DFT results

Within DFT-r2SCAN, Rh6In5Al (space group Cmmm, No. 65) is found to have an average interband dielectric loss factor ε″ over the 800–2500 nm band of 20.

ZrNb2Pd9 (space group I4/mmm, No. 139) was studied in DFT-r2SCAN, where its average interband dielectric loss factor ε″ over the 800–2500 nm band equals 19.

BaMg4Au4 (space group P42/nmc, No. 137) was studied in DFT-r2SCAN, where its average interband dielectric loss factor ε″ over the 800–2500 nm band equals 45.

Zr6CO (space group R32, No. 155) was studied in DFT-r2SCAN, where its average interband dielectric loss factor ε″ over the 800–2500 nm band equals 37.

V5Ru2 (space group C2/m, No. 12) was studied in DFT-r2SCAN, where its average interband dielectric loss factor ε″ over the 800–2500 nm band equals 47.

Within r2SCAN+rVV10, Sn6P2Se3S (space group C2/m) is found to have an average interband dielectric loss factor ε″ over the 800–2500 nm band of 13.

Within DFT-r2SCAN, YCu4P3 (space group P4/nmm) is found to have an average interband dielectric loss factor ε″ over the 800–2500 nm band of 11.

Bi4CuTe7 (space group P-3m1) was studied in r2SCAN+rVV10, where its average interband dielectric loss factor ε″ over the 800–2500 nm band equals 14.

Within DFT-r2SCAN, BaIn2 (space group Imma, No. 74) is found to have an average interband dielectric loss factor ε″ over the 800–2500 nm band of 25.

Within DFT-r2SCAN, Ta2Ru5AlB2 (space group P4/mbm, No. 127) is found to have an average interband dielectric loss factor ε″ over the 800–2500 nm band of 18.

Y2IrSi2 (space group P4/mbm) was studied in DFT-r2SCAN, where its average interband dielectric loss factor ε″ over the 800–2500 nm band equals 18.

Within DFT-r2SCAN, RhCuAuZn (space group Pmmm, No. 47) is found to have an average interband dielectric loss factor ε″ over the 800–2500 nm band of 28.

HfTi2Se (space group Cmcm, No. 63) was studied in DFT-r2SCAN, where its average interband dielectric loss factor ε″ over the 800–2500 nm band equals 40.

Pd3Au2Zn (space group Cmmm) was studied in DFT-r2SCAN, where its average interband dielectric loss factor ε″ over the 800–2500 nm band equals 29.

Pd3Ag4Au2 (space group C2/m, No. 12) was studied in DFT-r2SCAN, where its average interband dielectric loss factor ε″ over the 800–2500 nm band equals 29.

Within DFT-r2SCAN, TmMo6S8 (space group R-3, No. 148) is found to have an average interband dielectric loss factor ε″ over the 800–2500 nm band of 2.9.

TiV2Mn3 (space group P4/mmm, No. 123) was studied in DFT-r2SCAN, where its average interband dielectric loss factor ε″ over the 800–2500 nm band equals 35.

Sc3Ru2Si3 (space group Cmcm, No. 63) was studied in DFT-r2SCAN, where its average interband dielectric loss factor ε″ over the 800–2500 nm band equals 29.

Within DFT-r2SCAN, YNiRh2B (space group P4/mmm) is found to have an average interband dielectric loss factor ε″ over the 800–2500 nm band of 23.

HfVAl6 (space group P4/mmm, No. 123) was studied in DFT-r2SCAN, where its average interband dielectric loss factor ε″ over the 800–2500 nm band equals 24.

ThTiSi3 (space group P63/mmc) was studied in DFT-r2SCAN, where its average interband dielectric loss factor ε″ over the 800–2500 nm band equals 26.

Within DFT-r2SCAN, HfRuAl (space group P-62m, No. 189) is found to have an average interband dielectric loss factor ε″ over the 800–2500 nm band of 32.

Within DFT-r2SCAN, TmCu2Si2 (space group I4/mmm, No. 139) is found to have an average interband dielectric loss factor ε″ over the 800–2500 nm band of 22.

Within DFT-r2SCAN, Ti3Ni4Zn (space group R-3m, No. 166) is found to have an average interband dielectric loss factor ε″ over the 800–2500 nm band of 28.

Within DFT-r2SCAN, ZrTiIr2 (space group Cmcm, No. 63) is found to have an average interband dielectric loss factor ε″ over the 800–2500 nm band of 27.

ZrTiSnC (space group P-3m1) was studied in DFT-r2SCAN, where its average interband dielectric loss factor ε″ over the 800–2500 nm band equals 26.

V3Co4Ga (space group P4/mmm, No. 123) was studied in DFT-r2SCAN, where its average interband dielectric loss factor ε″ over the 800–2500 nm band equals 26.

Within DFT-r2SCAN, Sc3PtC (space group Imma, No. 74) is found to have an average interband dielectric loss factor ε″ over the 800–2500 nm band of 26.

Ba2Pd3SnSb4 (space group P-4m2, No. 115) was studied in r2SCAN+rVV10, where its average interband dielectric loss factor ε″ over the 800–2500 nm band equals 34.

Within DFT-r2SCAN, Ca5AuSi2 (space group I4/mcm, No. 140) is found to have an average interband dielectric loss factor ε″ over the 800–2500 nm band of 19.

Within DFT-r2SCAN, Y3IrPt2In3 (space group P-62m) is found to have an average interband dielectric loss factor ε″ over the 800–2500 nm band of 30.

Within DFT-r2SCAN, Sr5Al9 (space group R-3m, No. 166) is found to have an average interband dielectric loss factor ε″ over the 800–2500 nm band of 34.